Computed values

ordered IrMoSi1.5Ge0.5 (space group P4mm); DFT-LDA; density of states within about 0.2 eV of the Fermi level: 0.648 states/eV per atom